Calculated properties

crystal & symmetry & case & functional & remark & net magnetic moment [μB/atom] & observed \\
\hline
tetragonal Ni$_3$Cu & #123 & (110) surface plane, 7.0 Å slab & hybrid DFT (HSE06) & doubtful: the run may have ended in a false, metastable or unconverged electronic or spin state & 0.7 & - \\
hexagonal Ni$_3$Co & #194 & - & DFT-LDA & - & 0.9 & Co0.25Ni0.75 (alloy, Fm-3m): saturation moment per atom = 0.89 μB \\
trigonal Ni$_3$IrSe$_8$ & #164 & - & r2SCAN+rVV10 & - & 0.0 & - \\
Fe4Pt5 & I4/mmm & - & DFT (r2SCAN) & - & 1.7 & - \\
orthorhombic La$_3$PdSi$_3$ & #44 & - & DFT (r2SCAN) & - & 0.1 & - \\
rhombohedral GeTiSe$_3$ & #148 & - & MS0 & - & 0.2 & - \\
HoRh2 & Fd-3m & - & DFT (r2SCAN) & 4f moments left out & 0.0 & saturation moment per atom = 2.58 μB (cubic Laves) \\
trigonal TiCrGeC & #164 & - & DFT (r2SCAN) & - & 0.0 & - \\
SmAg3Te3 & R-3 & - & r2SCAN+rVV10 & 4f moments left out & 0.0 & - \\
Be4AlAsSe4 & I-4 & - & DFT (r2SCAN) & - & 0.0 & - \\
triclinic C$_{12}$H$_{10}$CoN$_8$ & #2 & - & r2SCAN+rVV10 & - & 0.0 & - \\
orthorhombic AgPuO$_3$ & #62 & - & DFT (r2SCAN) & - & 0.6 & - \\
rhombohedral ordered Hf$_{0.25}$Zr$_{0.75}$N & #166 & - & DFT (r2SCAN) & - & 0.0 & - \\
Ba2GaF8 & P-1 & - & DFT (r2SCAN) & - & 0.1 & - \\
cubic Cu$_{11}$ZnGa$_4$ & #221 & - & DFT (r2SCAN) & - & 0.0 & - \\
triclinic Bi$_4$Ir$_2$O$_{11}$ & #2 & - & DFT (r2SCAN) & - & 0.0 & - \\